First-principles data

r²SCAN predicts that TiNbGe2As2 (space group P4mm, #99) has an orbital-resolved DOS at E_F for Ti 3d (eV⁻¹ per Ti atom) of 0.58, an orbital-resolved DOS at E_F for Nb 4d (eV⁻¹ per Nb atom) of 0.45, an orbital-resolved DOS at E_F for Ge 4s (eV⁻¹ per Ge atom) of 0.014, an orbital-resolved DOS at E_F for Ge 4p (eV⁻¹ per Ge atom) of 0.10, an orbital-resolved DOS at E_F for As 4s (eV⁻¹ per As atom) of 0.012 and an orbital-resolved DOS at E_F for As 4p (eV⁻¹ per As atom) of 0.17. r²SCAN predicts that Sc5Mg2RuRh2 intermetallic (space group P4/mbm, #127) has an orbital-resolved DOS at E_F for Sc 3d (eV⁻¹ per Sc atom) of 0.68, an orbital-resolved DOS at E_F for Ru 4d (eV⁻¹ per Ru atom) of 0.22 and an orbital-resolved DOS at E_F for Rh 4d (eV⁻¹ per Rh atom) of 0.20. r²SCAN gives Sc4SiTe3 (space group P2/c) an orbital-resolved DOS at E_F for Sc 3d (eV⁻¹ per Sc atom) of 0.81, an orbital-resolved DOS at E_F for Si 3p (eV⁻¹ per Si atom) of 0.046, an orbital-resolved DOS at E_F for Te 5s (eV⁻¹ per Te atom) of 0.003 and an orbital-resolved DOS at E_F for Te 5p (eV⁻¹ per Te atom) of 0.050. r²SCAN predicts that Pt5Se4 (space group P21/c) has an orbital-resolved DOS at E_F for Pt 5d (eV⁻¹ per Pt atom) of 0.26 and an orbital-resolved DOS at E_F for Se 4p (eV⁻¹ per Se atom) of 0.28. r²SCAN gives BaScSn (space group P4/nmm) an orbital-resolved DOS at E_F for Ba 5d (eV⁻¹ per Ba atom) of 0.23, an orbital-resolved DOS at E_F for Sc 3d (eV⁻¹ per Sc atom) of 0.31, an orbital-resolved DOS at E_F for Sn 5s (eV⁻¹ per Sn atom) of 0.003 and an orbital-resolved DOS at E_F for Sn 5p (eV⁻¹ per Sn atom) of 0.044. r2SCAN+rVV10 predicts that lanthanum scandium antimonide (LaScSb) (space group P4/nmm, #129) has an orbital-resolved DOS at E_F for La 5d (eV⁻¹ per La atom) of 0.46, an orbital-resolved DOS at E_F for La 4f (eV⁻¹ per La atom) of 0.067, an orbital-resolved DOS at E_F for Sc 3d (eV⁻¹ per Sc atom) of 0.95, an orbital-resolved DOS at E_F for Sb 5s (eV⁻¹ per Sb atom) of 0.007 and an orbital-resolved DOS at E_F for Sb 5p (eV⁻¹ per Sb atom) of 0.062. r²SCAN predicts that strontium palladium germanide (Sr2Pd12Ge7) (space group P-6, #174) has an orbital-resolved DOS at E_F for Sr 4d (eV⁻¹ per Sr atom) of 0.56, an orbital-resolved DOS at E_F for Pd 4d (eV⁻¹ per Pd atom) of 0.31, an orbital-resolved DOS at E_F for Ge 4s (eV⁻¹ per Ge atom) of 0.073 and an orbital-resolved DOS at E_F for Ge 4p (eV⁻¹ per Ge atom) of 0.54. r²SCAN gives Sc4MgC2Te (space group P-6m2) an orbital-resolved DOS at E_F for Sc 3d (eV⁻¹ per Sc atom) of 0.45, an orbital-resolved DOS at E_F for C 2p (eV⁻¹ per C atom) of 0.028, an orbital-resolved DOS at E_F for Te 5s (eV⁻¹ per Te atom) of 0.003 and an orbital-resolved DOS at E_F for Te 5p (eV⁻¹ per Te atom) of 0.27. r²SCAN predicts that Zr2Ag intermetallic (space group C2/m, #12) has an orbital-resolved DOS at E_F for Zr 4d (eV⁻¹ per Zr atom) of 0.94 and an orbital-resolved DOS at E_F for Ag 4d (eV⁻¹ per Ag atom) of 0.052. r²SCAN predicts that Ca2PtSi2 (space group C2/m) has an orbital-resolved DOS at E_F for Ca 3d (eV⁻¹ per Ca atom) of 0.28, an orbital-resolved DOS at E_F for Pt 5d (eV⁻¹ per Pt atom) of 0.22 and an orbital-resolved DOS at E_F for Si 3p (eV⁻¹ per Si atom) of 0.40. r2SCAN+U gives CoCrTeO6 (space group P-31c, #163) an orbital-resolved DOS at E_F for Co 3d (eV⁻¹ per Co atom) of 0.45, an orbital-resolved DOS at E_F for Cr 3d (eV⁻¹ per Cr atom) of 0.76, an orbital-resolved DOS at E_F for Te 5s (eV⁻¹ per Te atom) of 0.011, an orbital-resolved DOS at E_F for Te 5p (eV⁻¹ per Te atom) of 0.016 and an orbital-resolved DOS at E_F for O 2p (eV⁻¹ per O atom) of 0.19. r²SCAN predicts that MgWRh2 intermetallic (space group P4/mmm, #123) has an orbital-resolved DOS at E_F for W 5d (eV⁻¹ per W atom) of 0.85 and an orbital-resolved DOS at E_F for Rh 4d (eV⁻¹ per Rh atom) of 0.46.